DFT results

As₂SbZr₅ in I4/mcm
functional: r2SCAN
electrons per atom (filled shells, Zr 4d): 3.2
band centre from the Fermi level (filled shells, Zr 4d): -1.91 eV
electrons per atom (filled shells, Sb 5s): 1.4
band centre from the Fermi level (filled shells, Sb 5s): -10.29 eV
electrons per atom (filled shells, Sb 5p): 3.6
band centre from the Fermi level (filled shells, Sb 5p): -3.62 eV